Simulation summary

[DFT (r2SCAN)] Ru4RhNi (P3m1): unit cell volume = 78.72 Å³, number of atoms in the cell = 6
[HISS] TaNi6Ga (P4/mmm): unit cell volume (Z = 1) = 90.65 Å³
[DFT (LDA)] P2Se (P21/m): unit cell volume (Z = 2) = 118.5 Å³
[DFT (r2SCAN)] hexagonal Fe3Sn: unit cell volume (Z = 2) = 113.4 Å³, volume per atom = 14.18 Å³
[MACE-MPA-0 (machine-learned potential)] GeZn5O6 (P3m1): unit cell volume = 157.6 Å³, number of formula units Z = 1
[PBE+D4] AuInTe2 (P-6m2): unit cell volume = 410.6 Å³, number of atoms in the cell = 12
[DFT (r2SCAN)] Be36Ge(CN2)35N2 (I-42m): unit cell volume (Z = 2) = 2750 Å³
[DFT (r2SCAN)] LuVS4 (I41/amd): unit cell volume (24 atoms) = 555.8 Å³
[DFT-PBE] In2GaAlO4 (P-6m2): unit cell volume = 202.7 Å³, number of formula units Z = 2
[BEEF-vdW] Mg2AlB6 (R-3m): unit cell volume (hexagonal axes, Z = 3) = 246.0 Å³
[r2SCAN+D3(BJ)] ZrBrClI2 (C2): unit cell volume = 718.1 Å³, number of formula units Z = 4
[r2SCAN+U] Tl2Ni2O5 (P4/mmm): unit cell volume = 109.0 Å³, number of formula units Z = 1
[DFT (LDA)] TaVPt2Al2 (P-4m2): unit cell volume (Z = 1) = 101.9 Å³
[BEEF-vdW] Zr2TaIr (Cmmm): unit cell volume = 154.1 Å³, number of formula units Z = 2
[DFT (r2SCAN)] Mg6Rh5 (Immm): unit cell volume (22 atoms) = 352.2 Å³, volume per atom = 16.01 Å³
[PBE+U] LiNiGaF6 (P-31c): unit cell volume (18 atoms) = 194.2 Å³, volume per atom = 10.79 Å³
[SevenNet-l3i5 (machine-learned potential)] Al7Ni5 (Pmm2): unit cell volume (Z = 1) = 158.0 Å³
[rVV10] Nb2VZn (P4/mmm): unit cell volume = 65.72 Å³, number of atoms in the cell = 4, volume per atom = 16.43 Å³
[PET-OMAD-S (machine-learned potential)] zinc-blende GaSb (F-43m): unit cell volume (8 atoms) = 228.1 Å³, volume per atom = 28.51 Å³
[r2SCAN+rVV10] Na4Ca2SiAs4 (Cc): unit cell volume (Z = 4) = 1069 Å³, volume per atom = 24.30 Å³
[DFT (r2SCAN)] Mn2WSi (Fm-3m): unit cell volume (Z = 4) = 190.1 Å³, volume per atom = 11.88 Å³
[CHGNet 0.3.0 (machine-learned potential)] IrCoAl2 (P4/mmm): unit cell volume = 50.91 Å³, number of atoms in the cell = 4, volume per atom = 12.73 Å³
[DFT (r2SCAN)] ScFeZn11 (C2/m): unit cell volume (26 atoms) = 378.6 Å³, volume per atom = 14.56 Å³
[revPBE+D3(BJ)] AgBiSe2 (I41/amd): unit cell volume = 382.7 Å³, number of atoms in the cell = 16, volume per atom = 23.92 Å³
[DFT (r2SCAN)] SmTbO2Se (P3m1): unit cell volume = 90.35 Å³, number of atoms in the cell = 5
[PET-OMAD-S (machine-learned potential)] Hf5Zr (P-6m2): unit cell volume (6 atoms) = 129.3 Å³, volume per atom = 21.55 Å³
[rev-vdW-DF2] MoSe2 (P-6m2): unit cell volume = 190.1 Å³, number of formula units Z = 3
[vdW-DF3-opt2] TiIrRhPt (Pmmm): unit cell volume = 57.43 Å³, number of formula units Z = 1
[PET-OMat-S (machine-learned potential)] BaPd4O8 (R-3m): unit cell volume (hexagonal axes) = 653.2 Å³, number of formula units Z = 3
[vdW-DF-cx] laitakarite (Bi4Se3) (R-3m): unit cell volume (hexagonal axes, 21 atoms) = 626.6 Å³
[PET-OMat-S (machine-learned potential)] GeSi3 (R3): unit cell volume (hexagonal axes) = 761.3 Å³, number of formula units Z = 9
[hybrid DFT (HSE06)] CaNi2P4 (I4/mmm): unit cell volume = 227.7 Å³, number of formula units Z = 2, volume per atom = 16.26 Å³